Simulation summary

Calculations on BiSrO2I (Cmcm) (at a temperature of 600 K) with r²SCAN yield a κ_L along a of 1.7 W/(m K), a κ_L,b of 0.54 W/(m K) and a LTC along the c-axis of 2.5 W/(m K).